As2 Bi1 O8 Y1 (I-4m2), (100) surface plane, outermost layer 2 O, subsurface YBiAs2O4 / r²SCAN / out-of-plane displacement of outer oxygen atoms (positive away from the slab centre): -0.03 Å
In1 S1 (I4/mmm), (110) surface plane, outermost layer In1 S1, subsurface In1 S1 / r²SCAN / out-of-plane displacement of outer indium atoms (positive away from the slab centre): -0.17 Å / out-of-plane displacement of outer sulfur atoms (positive away from the slab centre): 0.01 Å
K2SmP2S7 (C2), (001) surface, ending in K over S / r2SCAN+rVV10 / out-of-plane displacement of outer potassium atoms (positive away from the slab centre): -0.01 Å
Hf3 P3 Pd4 (Pnma), (001) surface plane, outermost layer Pd, subsurface Pd2P / r²SCAN / out-of-plane displacement of outer palladium atoms (positive away from the slab centre): -0.24 Å
Al1 Ba1 F1 Ge1 (P4/nmm), (102) surface plane, outermost layer AlF, subsurface BaGe / r²SCAN / out-of-plane displacement of outer aluminum atoms (positive away from the slab centre): -0.29 Å / out-of-plane displacement of outer fluorine atoms (positive away from the slab centre): 0.02 Å
B5 Y2 (P21/c), (010) surface plane, outermost layer 2 Y, subsurface B / r²SCAN / out-of-plane displacement of outer yttrium atoms (positive away from the slab centre): -0.10 Å
Au1 Mn3 N1 (Pm-3m), (110) surface plane, outermost layer a half layer of Mn, subsurface MnAuN / r²SCAN / out-of-plane displacement of outer manganese atoms (positive away from the slab centre): -0.07 Å
Bi2 Mg2 Sr1 (P-3m1), (10-10) surface plane, outermost layer a half layer of Sr, subsurface MgBi / r2SCAN+rVV10 / out-of-plane displacement of outer strontium atoms (positive away from the slab centre): -0.34 Å
O6 P1 Sr1 V1 (P21/c), (001) surface plane, outermost layer O, subsurface Sr / r²SCAN / out-of-plane displacement of outer oxygen atoms (positive away from the slab centre): 0.59 Å
F3 Tl1 (Pnma), (010) surface plane, outermost layer F, subsurface TlF / r²SCAN / out-of-plane displacement of outer fluorine atoms (positive away from the slab centre): -0.03 Å
C1 N2 Na2 (C2/m), (001) surface plane, outermost layer Na, subsurface N / r²SCAN / out-of-plane displacement of outer sodium atoms (positive away from the slab centre): -0.07 Å
tetragonal scheelite LuNbO4, (101) surface plane, outermost layer O, subsurface Lu / r²SCAN / out-of-plane displacement of outer oxygen atoms (positive away from the slab centre): 0.09 Å
sarcopside-type Ni3(PO4)2 (P21/c), (001) surface plane, outermost layer Ni, subsurface O / r2SCAN+U / out-of-plane displacement of outer nickel atoms (positive away from the slab centre): -0.41 Å
hexagonal Ho(OH)3, (10-11) surface plane, outermost layer a half layer of H, subsurface O, a half layer of H and O / r²SCAN / out-of-plane displacement of outer hydrogen atoms (positive away from the slab centre): 0.37 Å
Sr2YRuO6 (P21/c), (010) surface, ending in O over O and Sr / r²SCAN / out-of-plane displacement of outer oxygen atoms (positive away from the slab centre): -0.35 Å
L12 Ni3Sn (Pm-3m), (110) surface plane, outermost layer a half layer of Ni, subsurface NiSn / r²SCAN / out-of-plane displacement of outer nickel atoms (positive away from the slab centre): -0.31 Å